DFT results

1. ThCr2Si2-type ErFe2Ge2: PBEsol+DMFT electronic heat capacity coefficient γ 22.520 mJ/(mol K²)
2. tetragonal Co4Pt5 [I4/mmm]: PBEsol+DMFT electronic heat capacity coefficient γ 130.41 mJ/(mol K²)
3. monoclinic Fe5Co3 [C2]: r2SCAN energy above hull 28 meV/atom, cohesive energy 4.84 eV/atom, states at Fermi level 0.34 per eV per atom, unenhanced Sommerfeld coefficient 6.48 mJ/(mol K²), density 8.27 g/cm³
4. orthorhombic Sc2ZnN [Cmcm], element: Zn: r²SCAN, harmonic, at constant volume harmonic heat capacity at 298 K by r2SCAN 85.2 J/(mol K)
5. Ti2AlInN [P2/m], 1 + 1 superlattice: PBEsol+DMFT electronic heat capacity coefficient γ 6.715 mJ/(mol K²)
6. amorphous B70N30 at 2.633 g/cm³: r²SCAN+rVV10 (remark: a learned potential made the glass) vibrational entropy at 300 K 0.794 k_B per atom, zero-point energy 134 meV/atom
7. tetragonal NbRhAl2 [P4/mmm]: PBEsol+DMFT electronic heat capacity coefficient γ 3.592 mJ/(mol K²)
8. tetragonal YPtGa3 [I4mm]: r2SCAN energy above hull 13 meV/atom, cohesive energy 4.49 eV/atom, states at Fermi level 0.38 per eV per atom, unenhanced Sommerfeld coefficient 4.45 mJ/(mol K²), density 8.73 g/cm³, formation energy with spin-orbit coupling -0.820 eV/atom